DFT results

Calculations on PtMo₅ (Cmmm) with PET-OMat-S (machine-learned potential) yield a cell volume (Z = 2) of 189.1 Å³.

With GAM, we obtain for copper aluminum oxide (R3̄m) a cell volume (hexagonal axes) of 117.7 Å³ and a number of atoms in the cell of 12.

Calculations on In₂Mg₆N (Fm3̄m) with DFT-r2SCAN yield a cell volume of 685.7 Å³, a number of atoms in the cell of 36 and a volume per atom of 19.05 Å³.

With r2SCAN+rVV10, we obtain for Y2ZnSe4 (Pnma) a cell volume (Z = 4) of 756.6 Å³.

Calculations on discandium carbide (P3̄m1) with DFT-r2SCAN yield a cell volume of 54.37 Å³ and a number of formula units Z of 1.

Calculations on AgCuY₂Se₄ (Pm) with MACE-MPA-0 (machine-learned potential) yield a cell volume (8 atoms) of 202.3 Å³.

With rev-vdW-DF2, we obtain for lead iodide (P4₂/nmc) a cell volume (Z = 2) of 249.1 Å³.

With r2SCAN+rVV10, we obtain for aluminum tetraoxycarbide (Cmc2₁) a cell volume of 443.2 Å³ and a number of formula units Z of 4.